DFT-r2SCAN predicts that WSiC2 in P63mc has a cell volume V (8 atoms) of 93.09 Å³.

DFT-r2SCAN gives GeMg3S4Sc2 in No. 12 a cell volume V (Z = 4) of 747.2 Å³.